Simulation summary

| crystal | space group | method | electrical resistivity due to phonon scattering at 300 K in the direction of highest conductivity (r²SCAN plus any spin-orbit coupling correction) [μΩ·cm] |
|---|---|---|---|
| C1 N1 Zr4 | No. 109 | r2SCAN meta-GGA | 37.48 |